Crystal & Space group & Case & Theory & Surface electron affinity [eV] \\
\hline
ReO2F3 & P21/c & (10-4) surface, ending in OF (out of ReO2F2) over ReOF (out of ReO2F2) and F, from the bulk band edges & HSE06 hybrid DFT & 5.1 \\
SrCd$_{2}$Sb$_{2}$(10-12) & P-3m1 & terminated by half a plane of Sr, with Cd beneath, from the bulk band edges & r2SCAN+rVV10 & 3.1 \\
Ba3Ta6Si4O26 & P-62m & (0001) surface, ending in Ba3O3 over 6 O, from the bulk band edges & r2SCAN meta-GGA & 0.1 \\
CaTi2O5 & Pbam & (100) surface, ending in 2 O over Ca and TiO2, from the bulk band edges & r2SCAN meta-GGA & 4.2 \\